DFT results

Formula & Space group & Method & Result \\
\hline
1T-PdSe$_{2}$ & - & LDA & unit-cell volume 56.23 Å³; number of atoms in the cell 3 \\
B2 NiAl & - & PBE & unit-cell volume 24.20 Å³; number of atoms in the cell 2 \\
Nb6NiPd & Pm-3 & r²SCAN+rVV10 & unit-cell volume 133.4 Å³; number of atoms in the cell 8 \\
A15 Nb3Ga & Pm-3n & PET-OMat-S (machine-learned potential) & unit-cell volume 140.0 Å³; number of formula units Z 2 \\
intermetallic LaGa$_{2}$ & Imma & MACE-MPA-0 (machine-learned potential) & unit-cell volume (12 atoms) 279.2 Å³; volume per atom 23.27 Å³ \\
RbI (rubidium iodide) & P6$_{3}$/mmc & PBEsol & unit-cell volume 194.2 Å³; number of atoms in the cell 4; volume per atom 48.56 Å³ \\
HfZrSe4 & Cmmm & MACE-MPA-0 (machine-learned potential) & unit-cell volume (12 atoms) 322.6 Å³ \\
intermetallic Ru$_{3}$CoAl$_{4}$ & Cmmm & PET-OMat-S (machine-learned potential) & unit-cell volume (Z = 2) 210.1 Å³ \\